Computed values

Crystal	Space group	Theory	Result
Ag2ScAsSe4	Imma	r²SCAN	electrons per atom (filled shells, Se 4p) 4.7; band centre from the valence band top (filled shells, Se 4p) -3.26 eV
Bi3O3(AsO4)	R3m	r²SCAN	electrons per atom (filled shells, Bi 6s) 1.7; band centre from the valence band top (filled shells, Bi 6s) -8.16 eV; electrons per atom (filled shells, Bi 6p) 1.3; band centre from the valence band top (filled shells, Bi 6p) -3.66 eV; electrons per atom (filled shells, As 4s) 0.5; band centre from the valence band top (filled shells, As 4s) -8.95 eV